Calculated properties

Crystal	Symmetry	Functional	Reflectance at 450 nm [%]	Reflectance at 550 nm [%]	Reflectance at 633 nm [%]	Reflectance at 650 nm [%]
Y$_8$RhGa$_2$	C2/m	r2SCAN	46	52	54	55
Sc$_4$Ga$_3$Sn	Pmm2	r2SCAN	43	45	48	48
Pt6Cu2In	P42/mnm	r2SCAN	61	67	69	69
YbGa$_2$Al$_2$	I4/mmm	r2SCAN	59	54	53	53